{"compound": "zirconium dialuminide (ZrAl2)", "space_group": "P6/mmm", "method": "r²SCAN", "unit cell volume [Å³]": 53.81, "number of formula units Z": 1, "volume per atom [Å³]": 17.94}